When InSb2Se3 (P-3m1) is calculated with r2SCAN+rVV10, the colour CIELAB (L*) is 72, the colour CIELAB (a*) is 4, the colour CIELAB (b*) is -4 and the colour CIELAB (C*) is 6. We ran r2SCAN+U on CrMnO6Sr2 (Fm-3m) and found that its colour CIELAB (L*) is 57, its colour CIELAB (a*) is 1, its colour CIELAB (b*) is -5 and its colour CIELAB (C*) is 5. We ran r²SCAN on B4LaRh4 (P42/n) and found that its colour CIELAB (L*) is 75, its colour CIELAB (a*) is 2, its colour CIELAB (b*) is 2 and its colour CIELAB (C*) is 2. When Cu4AgAu5 (P4/mmm) is calculated with r²SCAN, the colour CIELAB (L*) is 84, the colour CIELAB (a*) is 3, the colour CIELAB (b*) is 12 and the colour CIELAB (C*) is 12. We ran r2SCAN+rVV10 on ordered Ba0.5Sr0.5As (Cm) and found that its colour CIELAB (L*) is 63, its colour CIELAB (a*) is -1, its colour CIELAB (b*) is -3 and its colour CIELAB (C*) is 3. When BaAu2Al2 (I4/mmm) is calculated with r²SCAN, the colour CIELAB (L*) is 86, the colour CIELAB (a*) is -5, the colour CIELAB (b*) is 17 and the colour CIELAB (C*) is 17. We ran r²SCAN on WMoNi2P4 (P-6m2) and found that its colour CIELAB (L*) is 75, its colour CIELAB (a*) is 1, its colour CIELAB (b*) is -2 and its colour CIELAB (C*) is 2. When orthorhombic CV2 is calculated with r²SCAN, the colour CIELAB (L*) is 80, the colour CIELAB (a*) is 1, the colour CIELAB (b*) is 3 and the colour CIELAB (C*) is 3. We ran r²SCAN on AgMnPd2 (P4/mmm) and found that its colour CIELAB (L*) is 83, its colour CIELAB (a*) is 0.00, its colour CIELAB (b*) is -1 and its colour CIELAB (C*) is 1. When CuMg4Pd (I422) is calculated with r²SCAN, the colour CIELAB (L*) is 93, the colour CIELAB (a*) is -2, the colour CIELAB (b*) is 6 and the colour CIELAB (C*) is 6. When CuGe2RuSr (I-4m2) is calculated with r²SCAN, the colour CIELAB (L*) is 73, the colour CIELAB (a*) is 0.00, the colour CIELAB (b*) is 4 and the colour CIELAB (C*) is 4. We ran r²SCAN on MgRh6W (P4/mmm) and found that its colour CIELAB (L*) is 86, its colour CIELAB (a*) is 2, its colour CIELAB (b*) is -1 and its colour CIELAB (C*) is 2.